Computed values

With r2SCAN, we obtain for ZnInGaSe2S2 in C2 (remark: signs depend on the cell's orientation) a r43 (electronic contribution) of -2.68 pm/V, a r61 (electronic contribution) of 2.78 pm/V, a r32 (electronic contribution) of -2.64 pm/V, a r12 (electronic contribution) of 2.82 pm/V, a r63 (electronic contribution) of 0.41 pm/V and a r52 (electronic contribution) of 0.40 pm/V.
Calculations on C5H9Cl5MoNO2 in P21 with r2SCAN+rVV10 yield a hydrostatic pressure coefficient of the energy gap of -17.8 meV/GPa, a computed derivative of the band gap with respect to ln V of 0.23 eV, a computed logarithmic volume derivative of the minimum direct bandgap of 0.69 eV, a d(log moment)/d(log volume) of 0.00 and an incompressibility K of 13.2 GPa.